First-principles data

We ran HSE06+BSE on BaZnO₂ (space group Cmcm) and found that its RI at 589 nm (incl. excitons) is 2.132.